Calculated properties

r2SCAN+rVV10 gives BaIn2Te2S2 (Cccm, No. 66) a single-crystal elastic constant C44 of 9.2 GPa, a single-crystal elastic constant C55 of 18.0 GPa and a single-crystal elastic constant C66 of 16.2 GPa.
r2SCAN+rVV10 predicts that C16H30N4O2S2 (P-1, No. 2) has a single-crystal elastic constant C24 of -3.2 GPa, a single-crystal elastic constant C25 of -0.8 GPa, a single-crystal elastic constant C26 of -2.0 GPa, a single-crystal elastic constant C34 of 0.5 GPa, a single-crystal elastic constant C35 of -2.7 GPa and a single-crystal elastic constant C36 of 2.9 GPa.